First-principles data

Within PBEsol, Fe3CoMnNi in P4mm (remark: another spin order may be lower) is found to have a M_tot of 10.83 μB per formula unit. Within r²SCAN, K2CuNbSe4 in Fddd is found to have a M_tot of 0.00 μB per formula unit. Within r2SCAN+rVV10, Zn8Se7S in F-43m is found to have a M_tot of 0.00 μB per formula unit. Within r²SCAN, EuIr2Ge2 in I4/mmm is found to have a M_tot of 6.95 μB per formula unit. FeNi2Cu in P4/mmm was studied in TM, where its M_tot equals 3.66 μB per formula unit. La3N4H3 in R3m was studied in r²SCAN, where its M_tot equals 0.00 μB per formula unit. Within r²SCAN, Rb3MoN3 in Cmcm is found to have a M_tot of 0.00 μB per formula unit. Within HSE06, Mg6GeSe2S6 in Fm-3m is found to have a M_tot of 0.00 μB per formula unit. Sr2FeSbO6 in Cmmm was studied in r2SCAN+U, where its M_tot equals 0.00 μB per formula unit. Within r²SCAN, Li2Mg3Si2 in R-3m is found to have a M_tot of 0.00 μB per formula unit. BaCu2O4 in P4/mnc was studied in r2SCAN+U, where its M_tot equals 0.00 μB per formula unit. V2MnNi in Fm-3m was studied in r²SCAN, where its M_tot equals 2.6 μB per formula unit.